Calculated properties

Q: What does r2SCAN+rVV10 give for PaBaCs2Se4 (P2/m)?
A: The energy above the convex hull is 0.0 meV/atom, the cohesive energy E_c is 4.50 eV per atom, the D_calc is 5.36 g/cc and the ΔE_f with SOC is -1.817 eV per atom.

Task: estimate the r²SCAN result for Mg2K2Si2O7 (P-31m) (at 600 kelvin).
Answer: a-axis lattice thermal conductivity of a single 100 nm grain 2.8 W m-1 K-1, lattice thermal conductivity along the b axis within a single 100 nm grain 2.8 W m-1 K-1 and grain-interior phonon thermal conductivity parallel to c at 100 nm grain size 4.3 W m-1 K-1

Q: What does r²SCAN give for TiNpRbO5 (C2/c)?
A: The volume per atom is 16.9 Å3/atom.

Task: estimate the r²SCAN result for Mn3Ti3Ge2Si (P-62m).
Answer: ΔE_f -0.63 eV per atom

Task: estimate the r²SCAN result for SrPd3CuB (P6/mmm) (remark: metallic, and in good metals electrons carry most of the heat).
Answer: bulk/shear modulus ratio 2.24, v_l 4.80 km s⁻¹, speed of sound (transverse waves) 2.54 km s⁻¹, mean sound speed 2.84 km s⁻¹, Debye temperature θ_D 335 K and amorphous limit of the lattice thermal conductivity 0.86 W m-1 K-1

Q: What does HSE give for KHF (C2/m)?
A: The calculated band gap is 8.06 eV.

Task: estimate the HSE result for P on Ga's site in GaAlP2 (P-4m2).
Answer: (2+/+) CTL above the VBM 1.16 eV, (2+/+) CTL below the CBM 1.13 eV, (+/0) CTL above the VBM 1.36 eV, (+/0) CTL below the CBM 0.93 eV, (0/−) CTL above the VBM 2.23 eV and (0/−) CTL below the CBM 0.05 eV

Task: estimate the r²SCAN result for ScTi2Ru3 (P4/mmm).
Answer: D(E_F) 0.31 per eV per atom